Computed values

Formula, Symmetry, Theory, Calculated minimum vertical gap between the valence and conduction bands [eV], Calculated energy gap including spin-orbit interaction [eV]
Rb₂NpBr₆, No. 128, r²SCAN+U, 2.21, 2.04